formula & symmetry & method & total DOS at the Fermi energy calculated with SOC [per eV per atom] \\
\hline
Ir4PdGa5 & P4/mmm & r2SCAN meta-GGA & 0.21 \\
NiSnSe$_4$ (nickel tin selenide) & Imma, no. 74 & r2SCAN meta-GGA & 0.24 \\